Computed values

According to r2SCAN meta-GGA, NbFeB [P-62m] has a normalized volume derivative of the magnetic moment, (V/M)(dM/dV) of 3.28 and a hydrostatic bulk modulus of 236 GPa. According to r²SCAN+rVV10, V(Ag) (q = 0) in tetragonal AgInSe2 (at the Ag-rich extreme) has an energy of formation of 0.6 eV. According to r2SCAN meta-GGA, ScCoSn2 [Cmcm] has a Fermi-level DOS projected onto Sc 3d orbitals (per eV per Sc atom) of 0.57, a Fermi-level DOS projected onto Co 3d orbitals (per eV per Co atom) of 0.54, a Fermi-level DOS projected onto Sn 5s orbitals (per eV per Sn atom) of 0.031 and a Fermi-level DOS projected onto Sn 5p orbitals (per eV per Sn atom) of 0.16. According to r²SCAN+rVV10 shifted to the HSE06 gap, C18H12Br2 [P21/c] has a principal index of refraction at λ = 589 nm with vibration direction 5° from c of 2.08, a refractive index at 589 nm for light polarized along b of 2.51 and a refractive index (589 nm, nearly ⊥ bc plane) of 2.51. At the r2SCAN meta-GGA level, Dy3GaS6(110) surface [Cmc2_1] (S termination above Dy, from the bulk band edges) (remark: 4f levels left out) shows a surface IP of 6.0 eV. According to r²SCAN+rVV10, ordered Mg0.5Hg0.5SnP2 [I-4] (at a temperature of 300 K) has a median free path of the heat carriers of 140 nm, a median group velocity v_g of the heat carriers of 1.8 km/s and a median lifetime of heat-carrying phonons of 50 ps. According to r²SCAN+rVV10, Ag(100) on top of tetragonal PbTiO3(100) has a shortest interfacial contact distance of 2.42 Å and an interface dipole Δ of 0.638 eV. According to r2SCAN meta-GGA, ordered LaIn0.5Ga1.5 [Fmmm] has a DOS at the Fermi level of 0.46 per eV per atom. At the r²SCAN+DMFT at 600 K with no U on the anions and a fixed double counting, paramagnetic, from the conductivity under 0.5 eV level, Mn3FeTe4 [P-3m1] (double counting: fixed, bands: r2scan, kelvin: 600, wavelength: 5000) shows a plasma energy ħω_p from σ_1(ω) below 0.5 eV in dynamical mean-field theory of 2.70 eV. At the r2SCAN meta-GGA level, BaLuFe4O7 [P21] shows a Curie–Weiss temperature of -338 K. At the HSE12s level, MoNiCu2(110) surface [P4mm] (7.3 Å thick) shows an electronic DOS in a window of about ±0.2 eV centered on the Fermi energy of 0.510 states/eV per atom. At the r2SCAN meta-GGA level, Ba2Zn2GeSi [P4mm] (remark: metallic, and in good metals electrons carry most of the heat) shows a ratio of bulk modulus to shear modulus of 1.38, a longitudinal elastic wave velocity (v_l) of 3.53 km/s, a transverse sound velocity of 2.14 km/s, a v_m of 2.37 km/s, a θ_Debye of 238 K and a minimum lattice contribution to the thermal conductivity of 0.49 W m⁻¹ K⁻¹. At the r2SCAN meta-GGA level, La2RhIr3 [R-3m] shows a reflectance (λ = 450 nm) of 54 %, a reflectance (λ = 550 nm) of 61 %, a reflectance (λ = 633 nm) of 68 % and a reflectance (λ = 650 nm) of 69 %. According to r²SCAN+rVV10, amorphous Ge31Te56Se13 (remark: a learned potential made the glass; this method failed its lab check; its conductivities tend to be low) has an AF thermal conductivity at 300 K of 0.135 W m⁻¹ K⁻¹ and a thermal diffusivity coefficient at 300 K of 0.112 mm²/s. According to DFT (PBEsol), YAl3C3 [P63/mmc] (remark: without LO-TO splitting) has a highest optical phonon frequency at Γ of 799 cm⁻¹. At the r2SCAN meta-GGA level, NaCr5S8 [Cm] shows a magnetic polarization J of 0.14 T. According to r²SCAN+rVV10, matlockite-type BiOI(001) surface has a surface energy per unit area of 0.1 J m-2. At the r2SCAN meta-GGA level, Ag2Au3 [P4/m] shows an average Bader volume of Ag of 15.6 Å3 and an average Bader volume of Au of 18.6 Å3. At the HSE06 hybrid DFT level, Ca2HfSe4 [P2_1/m] shows an electron effective mass of 0.55 mₑ. According to r²SCAN+rVV10 with HSE06 band edges, V(Se) in ordered Cd0.5Zn0.5Se [R3m] (lattice site 3a (0 0 0.62), growth environment most favourable for its incorporation) has a defect formation energy ΔH_D,q (q = +2, E_F = E_V) of -0.13 eV, a defect formation energy ΔH_D,q (q = +1, E_F = E_V) of 0.73 eV, a defect formation energy ΔH_D,q (q = 0, E_F = E_V) of 0.75 eV and a defect formation energy ΔH_D,q (q = -1, E_F = E_V) of 3.32 eV. At the r²SCAN shifted to the HSE06 gap level, CsSi [I4_1/acd] shows a computed absorption onset energy minus bandgap of 0.10 eV, a lowest photon energy with direct absorption coefficient α_dir ≥ 10 μm⁻¹ of 2.26 eV, a direct-transition absorption coefficient α(589 nm) of 6.8 per μm and an ideal solar cell efficiency for a 0.5 μm thick absorber with direct absorption only of 24.6 %. According to HISS, In2SbSe [P4/mmm] has an electronic DOS in a window of about ±0.2 eV centered on the Fermi energy of 0.272 states/eV per atom. According to r2SCAN meta-GGA, Sc3InO [Cmcm] has a nearest-neighbour bond length d(Sc–O) of 2.24 Å and a nearest-neighbour bond length d(Sc–In) of 2.99 Å. According to HSE06 hybrid DFT, Li on Zn's site next to Mg on Zn's site in wurtzite ZnO [P63mc] has an ε(1-/0) − E_v of 0.14 eV and an E_c − ε(1-/0) of 2.39 eV.